r²SCAN predicts that Na₃Cr₃VSe₈ (#166) has a site moments (Cr) of 2.94 μB and a site moments (V) of 1.53 μB.
r²SCAN gives KLiO (#64) a formation energy of -1.57 eV per atom.
r2SCAN+rVV10 gives CrPTeS₃ (#12) (at 300 K) a lattice thermal conductivity (a) of 8.2 W/(m K), a lattice thermal conductivity (b) of 5.9 W/(m K) and a lattice thermal conductivity (c) of 1.3 W/(m K).
r2SCAN+rVV10 gives NOF (#19) a shear modulus of 7 GPa and a Young's modulus of 16 GPa.
LDA predicts that half-Heusler HfRuSb has a density of states within about 0.4 eV of the Fermi level of 1.049 states/eV per atom.
HSE06 predicts that La₂TiNbGe₂ (#115) (+2% biaxial strain in the (001) plane) (remark: without LO-TO splitting) has a highest zone-center phonon frequency of 245 cm⁻¹.
HSE06 gives the Ga_Hf-Ga_Hf complex in ordered Hf₀.₅Zr₀.₅O₂ (#7) (an ordered alloy) (remark: some electrons of Ga_Hf–Ga_Hf(-4) may be the host's own; some electrons of Ga_Hf(-3) may be the host's own; the host may rearrange around Ga_Hf(-3)) a binding energy (positive if they attract) (Ga_Hf(-3) + Ga_Hf(-1) → Ga_Hf–Ga_Hf(-4)) of 0.06 eV.
r²SCAN predicts that Ir₂HfGa (#123) has a field gradient's asymmetry (Hf) of 0.00, a field gradient Vzz (Ga) of 2.47 ×10²¹ V/m² and a field gradient's asymmetry (Ga) of 0.00.
r²SCAN predicts that the H-terminated diamond(110)/Ta₃Sn interface has an interface energy of 0.58 J/m².
r2SCAN+U gives NiMnTaO₆ (#102) a states at the Fermi level per eV per atom of its element (Ni 3d) of 0.084, a states at the Fermi level per eV per atom of its element (Mn 3d) of 0.022, a states at the Fermi level per eV per atom of its element (Ta 5d) of 0.008 and a states at the Fermi level per eV per atom of its element (O 2p) of 0.051.
r2SCAN+U+rVV10 shifted to the HSE06 gap gives Rb₃KVCl₆ (#167) an onset of direct absorption at 1 per μm of 4.31 eV, a calculated onset above band gap of 0.07 eV, an onset of direct absorption at 10 per μm of 6.59 eV, a direct absorption at 589 nm of 0.00 per μm and an efficiency of an ideal solar cell 0.5 μm thick by direct absorption of 0.0 %.
r²SCAN predicts that RuRh₆Pd (#123) has a formation energy of 0.03 eV per atom.
r2SCAN+SOC gives SrBiBS₄ (#12) a undoped Seebeck coefficient (900 K) of -235 μV/K.
r²SCAN gives ZnRu₂O₆ (#150) (at 600 K) a lattice thermal conductivity (a) of 4.9 W/(m K), a lattice thermal conductivity (b) of 4.9 W/(m K) and a lattice thermal conductivity (c) of 5.8 W/(m K).
r²SCAN predicts that ordered In₂.₅Ga₀.₅Sn (#55) has a calculated band gap of 0.00 eV.
r²SCAN predicts that Sr₂Mg₆Sn₃ (#189) has a states at Fermi level with spin-orbit coupling of 0.28 per eV per atom.
rVV10 predicts that ordered Bi₂Te₁.₅S₁.₅ (#31) has a lowest optical phonon at the zone centre (negative if imaginary) of 11.26 cm⁻¹.
r²SCAN gives ordered LaGe₀.₅Si₀.₅ (#38) a nearest neighbours (Si–Si) of 2.47 Å, a nearest neighbours (Ge–Ge) of 2.61 Å, a nearest neighbours (La–Ge) of 3.15 Å and a nearest neighbours (La–Si) of 3.15 Å.
PBEsol gives BaPbBO₃Br (#143) (-1.2% biaxial strain in the (0001) plane) a lowest optical phonon at the zone centre (negative if imaginary) of 42.53 cm⁻¹, a mean electronic relative permittivity of 3.471, a long-wavelength refractive index (mean over directions) of 1.863 and a birefringence (extraordinary less ordinary index) of -0.010.
r²SCAN predicts that TiNb₆Mo (#65) has a resistivity times mean free path along worst axis of 9.95 ×10⁻¹⁶ Ω m².
r²SCAN predicts that SrZnB2O5 (C2) has a lattice thermal conductivity in its best direction at 300 K by the Boltzmann equation in r2SCAN of 4.13 W/(m K).
r²SCAN predicts that La₂PtCu₅ (#63) has a mean Bader basin volume (La) of 21.0 Å³, a mean Bader basin volume (Pt) of 27.5 Å³ and a mean Bader basin volume (Cu) of 15.5 Å³.
r²SCAN predicts that Li₈N₂Te (#109) has a powder d of 1.12 pm/V, a largest d with pump and harmonic polarised alike of 1.29 pm/V and a Miller ratio of 0.012 pm/V.
r²SCAN gives Ca₂NiIr₃Ge₄ (#115) a states at the Fermi level of 0.56 per eV per atom.
r2SCAN+rVV10 gives Sc₂TaS₅ (#194) (remark: the magnetic order is undecided) a largest atomic moment of 0.21 μB, a magnetisation of 0.03 T, a size of the spin polarisation at Fermi level of 9 % and a lead of parallel spins over the best other order of 0.0 meV per magnetic atom.
r²SCAN predicts that YMn₂Se₄ (#63) has a volume of 22.0 Å³ per atom.
r²SCAN gives U₂PuN₃ (#71) a net magnetic moment of 0.00 μB per atom.
r²SCAN predicts that Ca₂La₂Ru (#123) (remark: metallic, and in good metals electrons carry most of the heat) has a bulk over shear modulus of 2.11, a longitudinal sound speed of 3.72 km/s, a transverse sound speed of 2.01 km/s, a mean sound speed of 2.24 km/s, a Debye temperature of 202 K and a minimum lattice thermal conductivity of 0.40 W/(m K).
r²SCAN gives SrRh₆Se₈ (#148) a volume of 20.4 Å³ per atom.
MS0 gives Ge₂Sn₄SiC (#38) (+1.6% uniaxial strain along [100]) a density of states within about 0.2 eV of the Fermi level of 0.176 states/eV per atom, an energy relative to the unstrained cell of 1.470 meV/atom and a uniaxial stress, positive in tension of 1.517 GPa.
HSE06 gives Cs₂KHTe (#123) a calculated band gap of 2.40 eV.
PET-OMAD-S (machine-learned potential) predicts that CaNi₂P₂ (#139) (remark: without LO-TO splitting) has a highest zone-center phonon frequency of 372 cm⁻¹.